Simulation summary

Q: What does HSE06+BSE give for CsLi2AsO4 [I-42m]?
A: The binding energy of the first direct exciton is 1.069 eV, the lowest bright exciton energy is 4.265 eV and the refractive index n at 589 nm with electron-hole interaction is 1.833.

Q: What does r²SCAN with spin–orbit coupling give for holes in Ca2P2O7 [P21/c] (remark: The holes are so heavy that they may hop rather than move in bands, which the calculation assumes)?
A: The Seebeck coefficient S at T = 300 K and doping concentration 1e+18 cm⁻³ is 766 μV K⁻¹, the Seebeck coefficient S at T = 300 K and doping concentration 1e+19 cm⁻³ is 567 μV K⁻¹, the Seebeck coefficient S at T = 300 K and doping concentration 1e+20 cm⁻³ is 368 μV K⁻¹ and the Seebeck coefficient S at T = 300 K and doping concentration 1e+21 cm⁻³ is 166 μV K⁻¹.

Q: What does r2SCAN give for Ca2Pt2Al3Sn [Cm]?
A: The bulk modulus B is 72 GPa.

Task: estimate the r2SCAN result for Ru4Al3B2 [P4/mmm].
Answer: CIE L* 71, a* coordinate in CIELAB color space 1, color parameter b* 1 and CIELAB chroma C* 2

Q: What does MACE-MPA-0 (machine-learned potential) give for SnGe2SiSe8 [P-4]?
A: The lowest optical phonon frequency at Γ (imaginary shown as negative) is 25.07 1/cm.

Q: What does r²SCAN+rVV10 shifted to the HSE06 gap give for LiAgTcBr6 [P-31c]?
A: The real part of the refractive index at 589 nm with the electric field perpendicular to c is 2.74 and the RI at 589 nm (along c) is 2.83.

Task: estimate the r2SCAN result for Ti2Cu2GeSiAs2 [P-4m2].
Answer: titanium 3d occupation number per atom 3.0, normalized first moment of the occupied Ti 3d projected density of states about E_F -2.39 eV, copper 3d occupation number per atom 9.7, normalized first moment of the occupied Cu 3d projected density of states about E_F -3.72 eV, germanium 4s occupation number per atom 1.3 and normalized first moment of the occupied Ge 4s projected density of states about E_F -9.36 eV

Task: estimate the HSE06 with spin–orbit coupling result for Ca3Al2Si2 [Immm].
Answer: Seebeck tensor component S_cc at 600 K without doping -13 μV K⁻¹ and Seebeck tensor component S_cc at 900 K without doping -27 μV K⁻¹

Q: What does r2SCAN give for YCu5Au7 [Imm2]?
A: The density of states at the Fermi level with spin-orbit coupling is 0.31 per eV per atom.

Task: estimate the HSE12s result for In2Te5 [I4/m].
Answer: calculated energy band gap 1.70 eV

Task: estimate the r²SCAN shifted to the HSE06 gap result for Li8SiO6 [P63cm].
Answer: static refractive index n(0) 1.59, ε_∞ 2.53, RI at 589 nm 1.60, long-wavelength refractive-index anisotropy 0.010, Δn at 589 nm 0.011 and Abbe number V_d 61

Q: What does r2SCAN give for a dilute Al solute in Zr5Sb3S [P63/mcm] (remark: it replaces Sb; with a chemical potential of -0.97 eV for the replaced atom)?
A: The ΔH_sol (elemental solute reference) is -0.62 eV.

Q: What does r2SCAN give for La4IrSi [P21/m]?
A: The total magnetic moment per atom is 0.11 μB per atom.

Task: estimate the r2SCAN result for Rb3TeO3F3 [R3].
Answer: electron effective mass in the ab plane 0.73 m_0 and electron effective mass along c 0.70 m_0

Q: What does r²SCAN+rVV10 with HSE06 band edges give for P4/mbm Hf3Ge2(100) on I-42m NiSi3P4(100) (remark: this method failed a lab check: a barrier's change between two metals on one substrate)?
A: The Schottky barrier height for electrons is 0.57 eV and the Schottky barrier height for holes is 0.34 eV.

Q: What does r2SCAN give for CdGa2O4 [R3m]?
A: The mean atomic volume is 11.4 Å³/atom.